Simulation summary

Compound & Symmetry & Functional & Remark & Result \\
\hline
Ag4S3O3 & P1 & r²SCAN & - & unit-cell volume 167.8 Å³; number of formula units Z 1; volume per atom 16.78 Å³ \\
CaPd7 & Fm-3m & PBEsol & - & unit-cell volume 491.2 Å³; number of formula units Z 4; volume per atom 15.35 Å³ \\
AlGaFe & P4$_{2}$/mmc, No. 131 & PBEsol & not the ground state & unit-cell volume (6 atoms) 89.96 Å³ \\
rutile-type manganese(II) fluoride & - & PET-OMat-S (machine-learned potential) & - & unit-cell volume 82.84 Å³; number of atoms in the cell 6 \\
Ga$_{8}$Mn$_{3}$Hf & P3m1, No. 156 & r²SCAN & - & unit-cell volume 194.5 Å³; number of atoms in the cell 12; volume per atom 16.21 Å³ \\
YC$_{2}$ (yttrium dicarbide) & C2/c, No. 15 & PET-OMat-S (machine-learned potential) & - & unit-cell volume 169.7 Å³; number of formula units Z 4 \\
ZnCa$_{2}$O$_{3}$ & P2$_{1}$/m, No. 11 & HSE06 & - & unit-cell volume (12 atoms) 148.4 Å³ \\
Cs2AsF5 & I4mm & PET-MAD-S 1.6 (machine-learned potential) & - & unit-cell volume (Z = 2) 356.5 Å³ \\
GaZn$_{2}$Y$_{6}$ & Immm, No. 71 & r²SCAN & - & unit-cell volume (36 atoms) 959.8 Å³ \\
Li2ThN2 & P-3m1 & r²SCAN & - & unit-cell volume 64.99 Å³; number of formula units Z 1 \\
NiUSb$_{2}$ & P4/nmm, No. 129 & r²SCAN & not the ground state; doubtful & unit-cell volume 179.1 Å³; number of atoms in the cell 8 \\
Ta3Te4S2 & C2/m & r²SCAN+rVV10 & - & unit-cell volume 451.4 Å³; number of formula units Z 2 \\
WTl$_{3}$O$_{3}$F$_{3}$ & R3, No. 146 & PET-OMat-S (machine-learned potential) & doubtful: it relaxed to a cell whose proportions differ from the given one's by over 8% & unit-cell volume (hexagonal axes, Z = 3) 600.2 Å³ \\
C$_{6}$Ge$_{3}$Si$_{5}$ & R3m, No. 160 & PBEsol & - & unit-cell volume (hexagonal axes) 527.2 Å³; number of formula units Z 3 \\
SnNi$_{2}$Ge & Pmmn, No. 59 & r²SCAN & - & unit-cell volume 122.5 Å³; number of formula units Z 2 \\
Cr$_{5}$K$_{2}$O$_{12}$ & F$\bar{4}$3m, No. 216 & r²SCAN & - & unit-cell volume (228 atoms) 3874 Å³ \\
LaB$_{7}$C & P$\bar{6}$m2, No. 187 & WC & - & unit-cell volume 129.7 Å³; number of atoms in the cell 9 \\
Ga$_{2}$ZnSr$_{5}$ & I4/mcm, No. 140 & r²SCAN & - & unit-cell volume (32 atoms) 1147 Å³; volume per atom 35.84 Å³ \\
PdLaSb & P6$_{3}$/mmc, No. 194 & r²SCAN & - & unit-cell volume 307.0 Å³; number of atoms in the cell 12; volume per atom 25.58 Å³ \\
VOF (vanadium(III) oxyfluoride) & P4$_{1}$2$_{1}$2, No. 92 & r²SCAN & - & unit-cell volume 130.8 Å³; number of atoms in the cell 12 \\
In$_{5}$Sc$_{3}$ & Cmmm, No. 65 & r²SCAN & - & unit-cell volume 360.0 Å³; number of atoms in the cell 16 \\
Ru$_{5}$Y$_{2}$B$_{4}$ & Fmmm, No. 69 & r²SCAN & - & unit-cell volume (44 atoms) 600.6 Å³ \\
Ru2SiO7 & C2/c & r²SCAN+rVV10 & - & unit-cell volume 430.8 Å³; number of atoms in the cell 40; volume per atom 10.77 Å³ \\
RhKS$_{2}$ & R$\bar{3}$m, No. 166 & HSE06 & - & unit-cell volume (hexagonal axes) 279.2 Å³; number of atoms in the cell 12 \\